Simulation summary

Crystal  Space group  System  Theory  Result
Ca2AlWO6  P21/c  -  r2SCAN+U  N_v at 300 K 3.4e+20 cm⁻³; VB1–VB2 splitting in the spin channel of the VBM 0.00 eV; separation of the valence-band edges of the two spin channels 2.36 eV
U3O8 (uranous-uranic oxide)  Cmcm  -  r2SCAN+U shifted to the HSE06 gap  refractive index extrapolated to infinite wavelength 2.17; high-frequency dielectric constant 4.73; refractive index at 589 nm 2.26; long-wavelength birefringence 0.122; birefringence (λ = 589 nm) 0.124; reciprocal dispersive power 18
Ni2VGe  P21/m  -  r²SCAN  elastic tensor component C46 8.4 GPa
Rh8Ge  I4/mmm  (110) plane strained biaxially by +3%  HISS  calculated bandgap energy 0.00 eV
SrY2S4  Cmcm  La on Sr's site  HSE  (+1/0) thermodynamic transition level above the valence band edge 2.22 eV; donor ionization energy (+1/0) 0.02 eV
AuGaTe2  Pna21  -  r2SCAN+rVV10  Ga-site V_zz -1.12 ×10²¹ V/m²; Ga-site field-gradient asymmetry parameter 0.74; magnitude of the Ga quadrupole coupling constant 4.64 MHz; highest pure quadrupole resonance frequency of gallium 2.52 MHz
NiAl2Si2  Immm  -  r²SCAN  DOS at the Fermi level 0.23 per eV per atom
MgRhPt3  Cmcm  -  r²SCAN  absorptive part of the interband relative permittivity at 0.5 eV 125; absorptive part of the interband relative permittivity at 0.75 eV 74; absorptive part of the interband relative permittivity at 1 eV 53; absorptive part of the interband relative permittivity at 1.25 eV 51; absorptive part of the interband relative permittivity at 1.5 eV 40; absorptive part of the interband relative permittivity at 2 eV 29
BaYMnTe4  P21/m  -  r2SCAN+rVV10 shifted to the HSE06 gap  calculated offset of the absorption onset above the band gap 0.00 eV; photon energy hν at the 10 per micron onset of direct absorption 0.64 eV; η_max of an ideal 0.5 μm thick solar cell (direct transitions only) 18.3 %
Hg3S2Se  C2/c  -  AM05  electron effective mass 0.32 m_e
Rb(NH3)2Cl  Ibam  -  r2SCAN+rVV10  electron effective mass m_n* (density of states) 0.43 m_e; conduction band effective density of states N_c at 300 K 7e+18 cm⁻³; energy of the next conduction band above the lowest one 1.00 eV; hole effective mass m_h* 3.4 m_e; hole density-of-states effective mass 3.4 m_e; N_v at 300 K 1.6e+20 cm⁻³
Mg3Sb2 (trimagnesium diantimonide)  I-42d  -  HSE  calculated smallest direct gap 1.71 eV